Computed values

compound  symmetry  case  theory  remark  result
Mn2PdFeN  P4/mmm, no. 123  -  r²SCAN  -  near-Fermi-level density of states (DOS, window half-width ≈ 0.2 eV) 0.241 states/eV per atom; spin polarization around the Fermi energy -34.29 %; largest local spin magnetic moment μ_spin 3.237 μ_B
rock-salt ZrN  Fm-3m  +2.4% uniaxial strain along [001]  HSE06  -  near-Fermi-level density of states (DOS, window half-width ≈ 0.2 eV) 0.284 states/eV per atom; ⟨vF⟩ 11.63 10⁵ m/s; strain energy Es 11.12 meV atom⁻¹; σ_uniaxial (tensile > 0) 11.40 GPa
AlMoTaTi  F-43m, no. 216  -  SCAN  doubtful: the average over energy may be far from the value at the Fermi level itself, and can even change the other way  near-Fermi-level density of states (DOS, window half-width ≈ 0.2 eV) 0.292 states/eV per atom
NiRh5Ir4  P4/mmm, no. 123  -0.5% axial strain in the [001] direction  r²SCAN  -  near-Fermi-level density of states (DOS, window half-width ≈ 0.2 eV) 1.185 states/eV per atom; strain energy Es 0.328 meV atom⁻¹; σ_uniaxial (tensile > 0) -1.579 GPa
YZrSn  P4/nmm  on the lattice of YZrBi  HSE06  -  near-Fermi-level density of states (DOS, window half-width ≈ 0.2 eV) 0.516 states/eV per atom
In2La  Fd-3m, no. 227  -  r²SCAN+SOC  -  near-Fermi-level density of states (DOS, window half-width ≈ 0.2 eV) 0.574 states/eV per atom
ordered In0.5GaAl0.5NAs  Pm, no. 6  at a pressure of 4 GPa  BEEF-vdW  -  near-Fermi-level density of states (DOS, window half-width ≈ 0.2 eV) 0.140 states/eV per atom
WNbSe2Te2  P-6m2, no. 187  -  HSE06  -  near-Fermi-level density of states (DOS, window half-width ≈ 0.2 eV) 0.491 states/eV per atom
Sc3GeS2  -  thin film exposing the (001) face, ~11 Å slab cut parallel to {110} of the cubic parent structure, with Y occupying the outermost Sc sites  HSE06  -  near-Fermi-level density of states (DOS, window half-width ≈ 0.2 eV) 0.341 states/eV per atom
BaIn4As2  R-3m, no. 166  at the lattice parameters of Li4BaAs2  PBEsol  -  near-Fermi-level density of states (DOS, window half-width ≈ 0.2 eV) 0.661 states/eV per atom
RhCo4  I4/m, no. 87  -  LAK  -  near-Fermi-level density of states (DOS, window half-width ≈ 0.2 eV) 0.659 states/eV per atom; spin polarization around the Fermi energy -61.51 %; largest local spin magnetic moment μ_spin 2.032 μ_B
MoTi5Sb2  P-4m2, no. 115  -  r²SCAN  -  near-Fermi-level density of states (DOS, window half-width ≈ 0.2 eV) 1.383 states/eV per atom
Pt4Ca5  C2/m, no. 12  biaxial ε∥ = +1.5%, (001) plane  r²SCAN-L  doubtful: the k-mesh, or the interpolation on it, may be too coarse  near-Fermi-level density of states (DOS, window half-width ≈ 0.2 eV) 0.278 states/eV per atom
Pt2NiV  P4/mmm, no. 123  -  r²SCAN+rVV10  -  near-Fermi-level density of states (DOS, window half-width ≈ 0.2 eV) 0.857 states/eV per atom; ⟨vF⟩ 2.695 10⁵ m/s; spin polarization around the Fermi energy 87.85 %; largest local spin magnetic moment μ_spin 1.611 μ_B
CrB-type tungsten monoboride  -  biaxially strained by +2.4% in the (001) plane, cell otherwise fixed  HSE03  -  near-Fermi-level density of states (DOS, window half-width ≈ 0.2 eV) 0.372 states/eV per atom; ⟨vF⟩ 7.144 10⁵ m/s; strain energy Es 30.13 meV atom⁻¹; mean in-plane normal stress in the tension-positive convention 18.37 GPa
(0001)-oriented Ni3Ta surface  P63/mmc, no. 194  thickness t = 8.5 Å  r²SCAN+rVV10  -  near-Fermi-level density of states (DOS, window half-width ≈ 0.2 eV) 0.638 states/eV per atom
La5Ag4Cd  P4/mmm  -  PBEsol  -  near-Fermi-level density of states (DOS, window half-width ≈ 0.2 eV) 1.122 states/eV per atom
SnTaS4  C2/m, no. 12  2D sheet, layer count 3  rev-vdW-DF2  -  near-Fermi-level density of states (DOS, window half-width ≈ 0.2 eV) 0.395 states/eV per atom
In2RhLi  Fm-3m, no. 225  -  GAM  -  near-Fermi-level density of states (DOS, window half-width ≈ 0.2 eV) 0.398 states/eV per atom; ⟨vF⟩ 8.494 10⁵ m/s
SnFe3Ge  -  thin film exposing the (10-11) face, thickness t ≈ 8 Å (ordered-cell indices)  r²SCAN  -  near-Fermi-level density of states (DOS, window half-width ≈ 0.2 eV) 0.675 states/eV per atom; spin polarization around the Fermi energy -29.34 %; largest local spin magnetic moment μ_spin 2.662 μ_B
Nb2HfTi3GeSi2  Amm2, no. 38  -  HSE03  -  near-Fermi-level density of states (DOS, window half-width ≈ 0.2 eV) 0.278 states/eV per atom
Ir2CuAl  Fm-3m  -  PBEsol  -  near-Fermi-level density of states (DOS, window half-width ≈ 0.2 eV) 0.962 states/eV per atom; ⟨vF⟩ 3.763 10⁵ m/s; arithmetic mean of the Voigt and Reuss shear moduli 109.5 GPa; polycrystalline Young's modulus (Hill) 287.4 GPa; single-crystal elastic constant C11 338.9 GPa; single-crystal elastic constant C12 213.2 GPa
Ta4N5  I4/m  -  LAK  -  near-Fermi-level density of states (DOS, window half-width ≈ 0.2 eV) 0.160 states/eV per atom
Fe2CrCSn  P4/mmm, no. 123  -  LDA  -  near-Fermi-level density of states (DOS, window half-width ≈ 0.2 eV) 0.793 states/eV per atom; spin polarization around the Fermi energy -44.75 %; largest local spin magnetic moment μ_spin 1.943 μ_B